Simulation summary

| compound | symmetry | system | functional | remark | formation energy [eV/atom] |
|---|---|---|---|---|---|
| BeB | Pm-3m, no. 221 | nonmagnetic calculation | DFT (PBE) | - | 0.70 |
| CaAl<sub>6</sub> | Pm-3m, no. 221 | - | MS2 | doubtful: it includes the strain energy of another functional's geometry | 0.39 |